Computed values

monoclinic Ag2In2STe3 [C2, monoclinic]; vdW-DF2; volume of the conventional unit cell: 566.5 Å³; number of atoms in the cell: 16
rhombohedral Ge3Si3N8 [R-3m, rhombohedral]; SevenNet-0 (machine-learned potential); volume of the conventional unit cell (hexagonal axes): 393.3 Å³; number of formula units Z: 3; volume per atom: 9.365 Å³
cubic Li3AsSe4 [P-43m, cubic]; DFT (PBEsol); volume of the conventional unit cell: 190.1 Å³; number of atoms in the cell: 8
tetragonal TiTa2Mo5 [I4/mmm, tetragonal]; DFT (PBEsol); volume of the conventional unit cell: 252.4 Å³; number of atoms in the cell: 16
monoclinic BaI8 [P2/m, monoclinic]; DFT (PBE); volume of the conventional unit cell (Z = 2): 3440 Å³
1T-HfS2 [P-3m1]; PBE+D3(BJ); volume of the conventional unit cell (3 atoms): 64.68 Å³
orthorhombic Sc3Ti2GaCo6 [Immm, orthorhombic]; r2SCAN meta-GGA (remark: doubtful); volume of the conventional unit cell: 334.8 Å³; number of atoms in the cell: 24
AlSb; DFT (PBEsol); volume of the conventional unit cell (Z = 4): 233.4 Å³
CaHgGe [P63/mmc]; DFT (PBEsol); volume of the conventional unit cell (6 atoms): 141.8 Å³; volume per atom: 23.63 Å³
rhombohedral ZrBr2 [R-3m, rhombohedral]; r2SCAN+rVV10; volume of the conventional unit cell (hexagonal axes, 18 atoms): 448.0 Å³
orthorhombic SnGeTi2O8 [Pmmm, orthorhombic]; r2SCAN meta-GGA; volume of the conventional unit cell (12 atoms): 127.0 Å³
defect chalcopyrite HgGa2Te4 [I-4]; DFT-LDA; volume of the conventional unit cell: 429.4 Å³; number of formula units Z: 2; volume per atom: 30.67 Å³